Q: What does r2SCAN+D3(BJ) give for C4H6AuF6N2P [Pa-3] (uniaxial strain ε = -2% along [110])?
A: The uniaxial normal stress (compression negative) is -0.375 GPa.

Task: estimate the r2SCAN+SOC result for (NH4)2C4O4 [P21/c].
Answer: energy separation of the spin-split valence bands 0.00 meV, spin-splitting parameter α of the valence band 0.00 eV Å, spin splitting of the conduction band 0.00 meV and SOC-induced spin-splitting parameter α (conduction band) 0.00 eV Å

Task: estimate the r2SCAN result for Ba3Ni2Zn [Pnma].
Answer: density of states at the Fermi level 0.57 per eV per atom

Task: estimate the DD-RSH-CAM result for a sulfur atom occupying an arsenic lattice site in TaRuAs [F-43m].
Answer: ε(+/0) − E_v 1.12 eV and E_c − ε(+/0) 0.00 eV

Task: estimate the r2SCAN result for Ca3Mg [P4/mmm].
Answer: Ca-3d N(E_F) per eV per Ca atom 0.87

Task: estimate the r2SCAN result for ScZr2Pt9 [P4/mmm].
Answer: C11 337 GPa, C12 181 GPa, C13 183 GPa, C33 335 GPa, C44 131 GPa and C66 131 GPa

Task: estimate the r2SCAN result for Li2MnTiSe4 [P2/m].
Answer: shortest Ti–Se distance 2.59 angstrom, shortest Mn–Se distance 2.62 angstrom and shortest Li–Se distance 2.70 angstrom

Task: estimate the r2SCAN result for La8Ag2Al [C2/m].
Answer: worst-axis ρ_0λ 30.9 ×10⁻¹⁶ Ω m²

Q: What does r2SCAN+rVV10 give for PtSe4 [P21/c]?
A: The shear modulus of elasticity is 19.7 GPa, the E-modulus is 50.4 GPa, the Poisson coefficient is 0.28, the mass density is 7.46 g/cc, the modulus of hydrostatic compression is 34.0 GPa and the universal anisotropy index A^U is 5.1.

Task: estimate the r2SCAN result for Zn3STe2 [I212121].
Answer: ΔE relative to the C222 configuration 7.326 meV/atom

Task: estimate the r2SCAN result for Ba2Au6AlBi [R-3m].
Answer: width of the photon-energy range with hyperbolic dispersion 0.00 eV and absorptive part ε_2 of the interband dielectric function averaged from 800 to 2500 nm 35

Task: estimate the r2SCAN result for Sc4Mn2Ga3C3 [C2/c].
Answer: total magnetic moment per atom 0.00 μ_B/atom

Task: estimate the r2SCAN+SOC result for β-TiFeH [Pmma].
Answer: spin-only saturation magnetization μ₀M_s 0.39 T

Task: estimate the r2SCAN result for TaVMo2 [Pmma].
Answer: 5d orbital population per Ta atom (occupied states) 3.9, normalized first moment of the occupied Ta 5d projected density of states about E_F -2.19 eV, 3d orbital population per V atom (occupied states) 3.8, normalized first moment of the occupied V 3d projected density of states about E_F -1.52 eV, 4d orbital population per Mo atom (occupied states) 5.3 and normalized first moment of the occupied Mo 4d projected density of states about E_F -2.08 eV

Q: What does r2SCAN+DMFT at 600 K with a fixed double counting give for HfNbC2 [R-3m]?
A: The magnetic-ion character at the poorer band edge in DMFT, set to 0 if gapless or if a wide band determines the gap is 0.00 %.

Task: estimate the r2SCAN result for a neutral tungsten vacancy defect in ordered W0.5Mo0.5 [Cmmm] (tungsten-rich environment).
Answer: formation energy before geometry optimization 3.50 eV and ΔM_net 0.0 μB

Task: estimate the HSE06 result for Ir2PdZn3 [P4/mmm].
Answer: density of electronic states g(E) within roughly 0.4 eV on either side of the Fermi level 0.316 states/eV per atom

Task: estimate the r2SCAN+rVV10 result for NpBr2Cl2 [Cmmm].
Answer: magnitude of m_s(Np) with SOC 2.79 μB

Q: What does r2SCAN+rVV10+SOC give for Mo3Ru4Ti [I4/mmm]?
A: The volume is 14.6 Å³ per atom.

Q: What does r2SCAN with HSE06 band edges give for a sulfur atom occupying an oxygen lattice site in kappa-Al2O3 (crystallographic site 4a located at 0.02, 0.82, 0.13) (remark: further charges may be stable)?
A: The free-to-bound emission linewidth at 300 K (electron capture in charge state +1) is 0.81 eV.

Task: estimate the r2SCAN result for AuGaS2 [R-3m] (at T = 300 K).
Answer: 50% quantile of the κ_L-weighted phonon frequency distribution 42 cm⁻¹ and 90% quantile of the κ_L-weighted phonon frequency distribution 134 cm⁻¹

Task: estimate the r2SCAN result for VCrAlC [P63mc].
Answer: shear modulus of elasticity 134 GPa, E-modulus 314 GPa, Poisson coefficient 0.17, mass density 5.05 g/cc, modulus of hydrostatic compression 159 GPa and universal anisotropy index A^U 0.01
As measured, VCrAlC (MAX 211, P63/mmc) has a bulk modulus of 219 GPa (anvil cell compression).

Task: estimate the r2SCAN with HSE06 band edges result for N on O's site in CaB4O7 [Pmn21] (site 4b at 0.23 0.86 0.66, in the growth that favours it most) (remark: further charges may be stable).
Answer: formation energy with the Fermi level at midgap 0.44 eV

Q: What does r2SCAN give for ScTi2Pd8 [C2/m]?
A: The enthalpy of formation is -0.67 eV atom⁻¹.

Task: estimate the r2SCAN result for LaRh4Se8 [R-3m].
Answer: V_zz at the La nucleus 0.35 ×10²¹ V/m², (V_xx − V_yy)/V_zz at the La site 0.00, La NQCC (absolute value) 1.73 MHz and position of the highest-frequency peak in the lanthanum NQR spectrum 0.371 MHz

Task: estimate the r2SCAN+SOC result for conduction electrons in Na3MgHP2O8 [P-1].
Answer: maximum PF/τ at 300 K 2.9 ×10¹⁰ W/(m K² s), maximum PF/τ at 600 K 8.2 ×10¹⁰ W/(m K² s) and maximum PF/τ at 900 K 15 ×10¹⁰ W/(m K² s)

Q: What does LDA give for NiSe2 [R-3m]?
A: The density of electronic states g(E) within roughly 0.2 eV on either side of the Fermi level is 0.575 states/eV per atom and the mean Fermi velocity ⟨v_F⟩ is 4.045 10⁵ m/s.

Task: estimate the r2SCAN result for La2Pd3Zn4Ga [P-4m2].
Answer: volume 19.4 Å³ per atom

Task: estimate the HSE06 result for epsilon-Fe.
Answer: lowest q = 0 optical phonon frequency ν_opt (minus sign if imaginary) 252.9 cm⁻¹

Task: estimate the r2SCAN+rVV10, corrected for spin-orbit coupling result for Pb3BiV3O12 [Cc].
Answer: enthalpy of formation -2.05 eV atom⁻¹

Task: estimate the r2SCAN, from the Fermi surface result for NbMo [Pm-3m].
Answer: mean free-carrier plasma frequency ω_pl 8.41 eV

Task: estimate the r2SCAN result for HfPdGe [P63mc] (remark: doubtful).
Answer: ρ_ab (phonon-limited, 300 K) 48.41 μΩ·cm, c-axis ρ_e-ph at 300 K 125.8 μΩ·cm, λ 0.415 and electron mean free path (EMFP) at 300 K 25.82 nm